Simulation summary

r²SCAN predicts that orthorhombic Zr$_{3}$Ir$_{2}$CuZn$_{2}$Al (space group Amm2, no. 38) has a cell volume V (18 atoms) of 302.4 Å³ and a volume per atom of 16.80 Å³. PET-OMAD-S (machine-learned potential) predicts that cubic AuSnBi (space group F-43m, no. 216) has a unit-cell volume (Z = 4) of 321.1 Å³. r²SCAN gives tetragonal VWRh$_{6}$ (space group P4/mmm, no. 123) a conventional cell volume of 110.2 Å³ and a number of formula units Z of 1. GGA-PBEsol predicts that trigonal InGaP$_{2}$ (space group P3m1, no. 156) has a unit cell volume of 181.6 Å³ and a number of formula units Z of 2. r2SCAN+SOC predicts that Ba5Mg (space group C2/m) has a unit cell volume (Z = 2) of 695.1 Å³ and a volume per atom of 57.93 Å³. r²SCAN predicts that CaCr2B6 (space group Immm) has a unit-cell volume (18 atoms) of 164.2 Å³ and a volume per atom of 9.123 Å³. r²SCAN predicts that rhombohedral Hf$_{3}$ZrC$_{4}$ (space group R-3m, no. 166) has a cell volume (hexagonal axes) of 303.4 Å³ and a number of atoms in the cell of 24. r²SCAN predicts that TlHgInCl6 (space group P312) has a cell volume V (Z = 1) of 277.0 Å³.